* SrSiN2 in I-42d, tetragonal: r2SCAN meta-GGA K_0 145 GPa